Computed values

## CaFe4V2O12 (P63/mmc)
r²SCAN+U results
net magnetic moment μ: 0.00 μB per atom

## rhombohedral NaTaO3 (R-3c)
r²SCANh results
net magnetic moment μ: 0.00 μB per atom

## monoclinic MnTi2Se4 (C2/m), spins parallel
rMS-RPBEl results
net magnetic moment μ: 0.45 μB per atom

## orthorhombic ordered In2Te0.5Se2.5 (Imma)
r²SCAN+rVV10 results
net magnetic moment μ: 0.00 μB per atom

## monoclinic La4Co4Ga (C2/m)
r²SCAN results
net magnetic moment μ: 0.00 μB per atom

## L10 TiAl
SCAN results
remark: in its own antiferromagnetic order
net magnetic moment μ: 0.00 μB per atom

## trigonal Fe2Ga3 (P-3m1)
r²SCAN results
net magnetic moment μ: 0.89 μB per atom

## monoclinic Cs2NbBr4F2 (C2/m)
r²SCAN+rVV10 results
net magnetic moment μ: 0.00 μB per atom

## monoclinic MgB12C2
r²SCAN results
net magnetic moment μ: 0.00 μB per atom

## Ba3SrTe2Se2 (Pm)
r²SCAN+rVV10 results
net magnetic moment μ: 0.00 μB per atom

## NdTh2Pd2Si4 (C2/m)
r²SCAN results
remark: 4f moments left out
net magnetic moment μ: 0.00 μB per atom

## orthorhombic CoAgCuAl (Pmmm), on the lattice of PtAgCuAl
GGA-PBEsol results
net magnetic moment μ: 0.00 μB per atom

## YbHgSn2P2 (P-3m1)
r²SCAN+rVV10 results
net magnetic moment μ: 0.00 μB per atom

## Sb2AsSe2 (C2/m)
r²SCAN+D4 results
net magnetic moment μ: 0.00 μB per atom

## ilmenite AgSbO3 (R-3)
r²SCAN results
net magnetic moment μ: 0.00 μB per atom

## ε-Co (P4132), -3.6% biaxial strain in the (001) plane, other dimensions held
GGA-PBEsol results
net magnetic moment μ: 1.57 μB per atom
experimental value: unstrained Co (P63/mmc): saturation moment per atom = 1.72 μB (from saturation magnetisation)

## TiCuAuIn (F-43m)
r²SCAN results
net magnetic moment μ: 0.00 μB per atom

## Ca3Ga2Ge3O12 (Ia-3d)
r²SCAN results
net magnetic moment μ: 0.00 μB per atom

## trigonal CsMnFeO6 (P-31c)
MS0 results
remark: not the ground state
net magnetic moment μ: 0.44 μB per atom

## NiRuRh (C2/m)
r²SCAN results
net magnetic moment μ: 0.00 μB per atom

## tetragonal CoZr4N5 (I4/m), spins alternating (110) planes
r²SCAN results
net magnetic moment μ: 0.00 μB per atom

## monoclinic Ti4Cr2C3P3 (C2/c)
r²SCAN results
net magnetic moment μ: 0.00 μB per atom

## 4H-BaSrMn2O6
r²SCAN+U results
net magnetic moment μ: 0.00 μB per atom

## hcp Sc (P63/mmc)
r²SCAN results
net magnetic moment μ: 0.68 μB per atom

## P2-type NaCoO2
r²SCAN+rVV10 results
net magnetic moment μ: 0.00 μB per atom

## Sc4Ni3Ir (Im-3m)
r²SCAN results
net magnetic moment μ: 0.00 μB per atom

## monoclinic Gd2MgRhO6 (P21/c)
r²SCAN results
net magnetic moment μ: 1.30 μB per atom

## orthorhombic HfCoZn2 (Pmmn)
r²SCAN results
net magnetic moment μ: 0.00 μB per atom

## NiCo8S8 pentlandite
r²SCAN results
net magnetic moment μ: 0.00 μB per atom

## monoclinic CuP2MoSe6 (C2)
vdW-DF results
net magnetic moment μ: 0.30 μB per atom

## EuAgSeF (P4/nmm), +1% uniaxial strain along [110]
GGA-PBEsol results
net magnetic moment μ: 1.74 μB per atom

## tetragonal PdPt7S8 (P-4)
HSE results
net magnetic moment μ: 0.00 μB per atom